Computed values

compound, symmetry, case, theory, remark, result
La4AuGeO, Cmcm, -, r²SCAN, -, volume-specific absorption cross-section σ_abs/V of a small sphere in H₂O (400–700 nm) 22 μm²/μm³; volume-specific absorption cross-section σ_abs/V of a small sphere in H₂O (700–1350 nm) 6.0 μm²/μm³
BaHfSi3O9, P-6c2, -, r²SCAN, -, position of the strongest infrared absorption band 941 cm⁻¹; IR intensity of the most intense mode 3427 km/mol; total infrared intensity 11730 km/mol; maximum polar LO phonon wavenumber 1101 cm⁻¹
SmBiTe3, R3m, -, Boltzmann equation in r²SCAN+D4, -, "fraction of the phonon thermal conductivity carried by interband tunneling at 300 K (r2SCAN BTE) 2.48 %; orientation-averaged phonon thermal conductivity at 300 K from r²SCAN Boltzmann transport calculations 1.88 W/(m·K); mean phonon Γ/ω (r2SCAN+vdW, 300 K) 1.7 %; vdW-corrected r2SCAN phonon thermal conductivity κph in the direction of poorest heat conduction at 300 K 0.68 W/(m·K); ratio of maximum to minimum directional lattice thermal conductivity at 300 K from the Boltzmann transport equation with the r2SCAN functional 3.65"
Li3RhO4, Cmmm, -, GGA-PBEsol, -, maximum spin magnetic moment on a single atom 0.818 Bohr magnetons
Zr3NbN4(11-20) surface, R-3m, 8.0 Å film, optB88-vdW, -, WF 3.39 eV
SrMnNiSi2, C2, -, GGA-PBEsol, -, cell volume per atom 16.4 Å³/atom
ZnGa2Te2Se2, P1, at 600 K, r²SCAN+rVV10, -, lattice thermal conductivity 3.2 W/(m·K); κL (isotopically pure) 3.2 W/(m·K); lattice thermal conductivity at a grain size of 100 nm 2.0 W/(m·K); phononic thermal diffusivity 2.1 mm²/s; heat capacity at constant volume (Cv) 1.52 MJ/(m³ K); heat-capacity-weighted anharmonic linewidth-to-frequency ratio in percent 2.2
Pt4Te3Se, R3m, -, r²SCAN+D4, -, cell volume per atom 22.2 Å³/atom
Ca6CuAg3, P2_1/m, -, r²SCAN, -, ρλ along the worst axis 29.4 ×10⁻¹⁶ Ω m²
apatite-type Sr5(PO4)3F, -, electron transport, r²SCAN + spin-orbit coupling, -, Seebeck coefficient S at T = 600 K and doping concentration 1e+18 cm⁻³ -490 μV/K; Seebeck coefficient S at T = 600 K and doping concentration 1e+19 cm⁻³ -295 μV/K; Seebeck coefficient S at T = 600 K and doping concentration 1e+20 cm⁻³ -122 μV/K
CrMoP2, P-6m2, 2 + 2 superlattice, HSE, -, calculated Eg 0.00 eV
As2SiO5, Cmc2_1, -, MACE-MPA-0 (machine-learned potential), doubtful: it relaxed to a cell whose proportions differ from the given one's by over 8%, lowest ω_opt(Γ) (< 0 if imaginary) 42.51 cm⁻¹
α-SrSiO3, C2/c, -, r²SCAN, -, lattice dilation term of the bandgap temperature coefficient at 300 K -0.16 meV/K; implicit (lattice dilation) part of the zero-point bandgap correction -33 meV; ΔEg(300 K) from thermal expansion (incl. zero-point) -65 meV
SrP2(21-1) surface, P2_1/c, -, r²SCAN, -, surface energy σ 0.67 J/m^2
FeCoPt6, I4/mmm, -, r²SCAN, -, density ρ 18.37 g/cm^3; mean NN distance 2.667 Å; lattice parameter along the a axis 3.865 Å; unit-cell edge length c 15.55 Å; mean distance d_avg of the 12 nearest atoms from the Co site 2.675 Å
Ag5Pt2, I4/mmm, -, HSE, -, cell volume per atom 16.8 Å³/atom